Simulation summary

With r2SCAN meta-GGA, we obtain for rhombohedral Sc4Rh2CuAg in R-3m, no. 166 a number of electrons in occupied 4d states per Ag atom of 9.7 and a centre of gravity of the occupied Ag 4d states with respect to the Fermi energy of -5.75 eV.
With r2SCAN+rVV10, we obtain for tetragonal Cs2IrCl2F4 in I4/mmm, no. 139 a number of electrons in occupied 2p states per F atom of 5.6 and a mean energy of the filled fluorine 2p states measured from the valence band edge of -4.64 eV.
Calculations on orthorhombic CaGa2O4 in Pbcm, no. 57 with r2SCAN meta-GGA yield a number of electrons in occupied 4s states per Ga atom of 0.5, a mean energy of the filled gallium 4s states measured from the valence band edge of -5.04 eV, a number of electrons in occupied 4p states per Ga atom of 0.8, a mean energy of the filled gallium 4p states measured from the valence band edge of -2.97 eV, a number of electrons in occupied 2p states per O atom of 5.0 and a mean energy of the filled oxygen 2p states measured from the valence band edge of -1.85 eV.
Calculations on rhombohedral NaPb2InCl6 in R3, no. 146 with r2SCAN+rVV10 yield a number of electrons in occupied 6s states per Pb atom of 1.9, a mean energy of the filled lead 6s states measured from the valence band edge of -6.74 eV, a number of electrons in occupied 6p states per Pb atom of 1.3, a number of electrons in occupied 5s states per In atom of 1.9, a mean energy of the filled indium 5s states measured from the valence band edge of -1.91 eV and a number of electrons in occupied 5p states per In atom of 0.8.
With r2SCAN meta-GGA, we obtain for cubic LaYPd4 in F-43m, no. 216 a number of electrons in occupied 4d states per Pd atom of 9.3 and a centre of gravity of the occupied Pd 4d states with respect to the Fermi energy of -3.26 eV.
Calculations on hexagonal Sc6CuAs2 in P-62m, no. 189 with r2SCAN meta-GGA yield a number of electrons in occupied 4p states per As atom of 4.1 and a centre of gravity of the occupied As 4p states with respect to the Fermi energy of -3.70 eV.
With r2SCAN meta-GGA, we obtain for monoclinic Tl2PaF7 in C2/c, no. 15 a number of electrons in occupied 6s states per Tl atom of 1.9, a mean energy of the filled thallium 6s states measured from the valence band edge of -1.38 eV, a number of electrons in occupied 6p states per Tl atom of 0.4, a mean energy of the filled thallium 6p states measured from the valence band edge of -3.04 eV, a number of electrons in occupied 6d states per Pa atom of 1.3 and a mean energy of the filled protactinium 6d states measured from the valence band edge of -4.07 eV.
Calculations on AlNbO4 in P2/c with r2SCAN meta-GGA yield a number of electrons in occupied 3p states per Al atom of 0.6, a mean energy of the filled aluminum 3p states measured from the valence band edge of -4.01 eV, a number of electrons in occupied 4d states per Nb atom of 2.5, a mean energy of the filled niobium 4d states measured from the valence band edge of -3.80 eV, a number of electrons in occupied 2p states per O atom of 5.0 and a mean energy of the filled oxygen 2p states measured from the valence band edge of -2.52 eV.
With r2SCAN meta-GGA, we obtain for Ba2ThO4 in Pbam a number of electrons in occupied 5p states per Ba atom of 5.9, a mean energy of the filled barium 5p states measured from the valence band edge of -10.65 eV, a number of electrons in occupied 6d states per Th atom of 1.5, a mean energy of the filled thorium 6d states measured from the valence band edge of -1.93 eV, a number of electrons in occupied 5f states per Th atom of 0.7 and a mean energy of the filled thorium 5f states measured from the valence band edge of -0.90 eV.
Calculations on rhombohedral Sc4PdAu2Zn in R-3m, no. 166 with r2SCAN meta-GGA yield a number of electrons in occupied 3d states per Sc atom of 1.9, a centre of gravity of the occupied Sc 3d states with respect to the Fermi energy of -2.21 eV, a number of electrons in occupied 4d states per Pd atom of 9.3, a centre of gravity of the occupied Pd 4d states with respect to the Fermi energy of -3.50 eV, a number of electrons in occupied 5d states per Au atom of 9.6 and a centre of gravity of the occupied Au 5d states with respect to the Fermi energy of -5.35 eV.
With r2SCAN+rVV10, we obtain for monoclinic Sc2Br2Cl in C2/m, no. 12 a number of electrons in occupied 3d states per Sc atom of 1.7, a mean energy of the filled scandium 3d states measured from the valence band edge of -2.06 eV, a number of electrons in occupied 4p states per Br atom of 5.4, a mean energy of the filled bromine 4p states measured from the valence band edge of -4.48 eV, a number of electrons in occupied 3p states per Cl atom of 5.4 and a mean energy of the filled chlorine 3p states measured from the valence band edge of -5.96 eV.
Calculations on orthorhombic Ba2RhPtIn6 in Immm, no. 71 with r2SCAN meta-GGA yield a number of electrons in occupied 5p states per Ba atom of 5.9, a centre of gravity of the occupied Ba 5p states with respect to the Fermi energy of -14.49 eV, a number of electrons in occupied 4d states per Rh atom of 8.5, a centre of gravity of the occupied Rh 4d states with respect to the Fermi energy of -3.00 eV, a number of electrons in occupied 5d states per Pt atom of 9.0 and a centre of gravity of the occupied Pt 5d states with respect to the Fermi energy of -4.18 eV.